DFT results

When Li3Mn2HP4O14 (space group #1) is calculated with r2SCAN+U, the nearest neighbours (H–O) is 1.10 Å, the nearest neighbours (P–O) is 1.50 Å, the nearest neighbours (Li–O) is 1.91 Å and the nearest neighbours (Mn–O) is 2.10 Å.

We ran DFT-r2SCAN on Cu12Sb3AsS16 (space group #38) and found that its electrons per atom (filled shells, Cu 3d) is 9.7, its band centre from the Fermi level (filled shells, Cu 3d) is -2.32 eV, its electrons per atom (filled shells, Sb 5s) is 1.5, its band centre from the Fermi level (filled shells, Sb 5s) is -11.08 eV, its electrons per atom (filled shells, Sb 5p) is 2.5 and its electrons per atom (filled shells, As 4s) is 1.6.